DFT results

Cs2AgAlF6 (space group Fm-3m) by r²SCAN -> unit cell volume (40 atoms) 656.8 Å³